| Compound | Symmetry | Method | Result |
|---|---|---|---|
| CsCl-type CaO | - | r2SCAN+rVV10 | unit cell volume (2 atoms) 24.18 Å³ |
| AgCl6CoK2 | P-3m1 | PET-OMat-S (machine-learned potential) | unit cell volume 281.2 Å³; number of formula units Z 1 |
| Mn3Ni6Tl | I4/mmm | r2SCAN+rVV10 | unit cell volume (40 atoms) 519.2 Å³; volume per atom 12.98 Å³ |
| O6PuTl2U | Fm-3m | r²SCAN | unit cell volume 650.0 Å³; number of formula units Z 4; volume per atom 16.25 Å³ |